Simulation summary

HSE06 predicts that V2Cu5O10 (P21/c) has a theoretical minimum direct energy gap of 3.12 eV. r2SCAN+rVV10 predicts that CdBa2Se3 (Pnma) (temperature: 300) has a phonon thermal conductivity κph in the direction where it is highest, from the Boltzmann equation with r2SCAN at room temperature of 1.92 W/(m·K), a lattice contribution to the thermal conductivity at room temperature (directional average, single isotope per element, r2SCAN + BTE) of 1.41 W/(m·K), a 4ph scattering rate Γ_4ph normalised by the total rate for heat-carrying modes at room temperature (BTE with r2SCAN force constants) of 7.5 %, a phonon mean free path at 50% cumulative lattice thermal conductivity at room temperature (BTE, r2SCAN) of 20.7 nm, an a-axis lattice thermal conductivity at room temperature (r2SCAN, phonon BTE) of 1.22 W/(m·K) and a lattice contribution to the thermal conductivity along b at room temperature (Boltzmann transport, r2SCAN meta-GGA) of 1.92 W/(m·K). LC-ωPBE gives KInTe2O6 (Pnma) (r2SCAN-optimized structure) a theoretical band gap of 9.15 eV. HSE06 predicts that PdCoNbSi2 (I-4m2) (remark: doubtful) has a V/N of 14.1 Å^3/atom. r²SCAN predicts that lithium thioantimonate (P-43m) has a V/N of 21.7 Å^3/atom. r²SCAN predicts that Chevrel-phase Mo6EuSe8 has a total magnetic moment per atom of 0.00 Bohr magnetons per atom. r2SCAN+rVV10 gives BeK2Po2 (Ibam) a formation energy of -0.75 eV atom⁻¹. r²SCAN predicts that ScTiCu (P4/nmm) has a magnetic moment on the scandium atom of 0.10 μB and a magnetic moment on the titanium atom of 0.05 μB. r2SCAN+rVV10 predicts that MoTaSe2S2 (P-6m2) has a reflection dip wavelength λ_dip of 430 nm and a R_min at the reflectivity dip of 36 %. HSE06 predicts that HgCs3Cl5 (Pnma) has a theoretical band gap of 4.25 eV. r²SCAN predicts that ordered Ta0.75Nb0.25W (Pmmm) has an elastic stiffness constant C11 of 373 GPa, an elastic stiffness constant C12 of 190 GPa, an elastic stiffness constant C13 of 190 GPa, an elastic stiffness constant C22 of 347 GPa, an elastic stiffness constant C23 of 221 GPa and an elastic stiffness constant C33 of 348 GPa. r²SCAN gives amorphous As35Ge15Se50 (remark: a learned potential made the glass) a static dielectric constant ε0 of 10.7.